Within HSE06, monoclinic V₂Ti₃O₉ (C2/c, #15) is found to have a V/N of 10 Å³ per atom.

monoclinic CrCeK₂Se₄ (P2/m, #10) was studied in r²SCAN+rVV10, where its V/N equals 27 Å³ per atom.